Calculated properties

formula & space group & case & functional & remark & result \\
\hline
osmium(IV) chloride & Cmmm, no. 65 & Bi_Os defect, 1 in every 6 substituted & r2SCAN+D3(BJ) & - & substitution energy -1.24 eV \\
Sr2ZnPN & P21/m & at 600 K & r²SCAN & - & cubic forces at classical thermal displacements percent of harmonic 27; four phonon percent of heat carrying phonons scattering 12; tunnelling percent of conductivity 9 \\
Ga₄Pd₂RuY & R-3m, no. 166 & - & r²SCAN & - & mean interband ε2 from 800 to 2500 nm 25 \\
ordered Na₀.₅Li₀.₅GeBr₃ & C2/c, no. 15 & - & r2SCAN+rVV10 & - & volume 29.2 Å³ per atom \\
Cu2CdGeTeS3 & Cm & Sb on Ge's site, in the growth that favours it most & r2SCAN with HSE06 band edges & - & formation energy with Fermi level at valence band top (charge +1) 0.77 eV; formation energy with Fermi level at valence band top (charge 0) 1.46 eV; formation energy with Fermi level at valence band top (charge -1) 2.49 eV \\
ZnV₁.₅Fe₀.₅O₄ & I4₁/a, no. 88 & random-alloy phase & HSE06 & - & theoretical band gap 2.25 eV \\
As₄IrNi₃Sr₂ & P-4m2, no. 115 & - & r²SCAN & metallic, and in good metals electrons carry most of the heat & bulk over shear modulus 2.06; longitudinal sound speed 4.66 km/s; transverse sound speed 2.53 km/s; mean sound speed 2.82 km/s; Debye temperature 323 K; minimum lattice thermal conductivity 0.80 W/(m K) \\
Al(110) on PtSn₂(110) & - & - & r2SCAN+rVV10 & - & work of separation 1.47 J/m²; shortest distance across 2.52 Å; contact potential -0.34 eV \\
Au₄GaHf & Cmmm, no. 65 & - & PBEsol & - & bulk modulus 158 GPa \\
Ga₂Ge₅La₄ & P2/m, no. 10 & - & r²SCAN & - & elastic constant (C44) 56.6 GPa; elastic constant (C55) 44.5 GPa; elastic constant (C66) 59.9 GPa; elastic constant (C15) 1.7 GPa; elastic constant (C25) -4.7 GPa; elastic constant (C35) 1.5 GPa \\
Pr3NiGa10 & Pmmm & - & r²SCAN & - & nearest neighbours (Ga–Ga) 2.42 Å; nearest neighbours (Ni–Ga) 2.48 Å; nearest neighbours (Pr–Ga) 3.18 Å \\
AsHgP & P3m1, no. 156 & - & HSEsol & doubtful: the gap is so narrow that the bands may be crossed or inverted & theoretical smallest direct gap 1.103 eV \\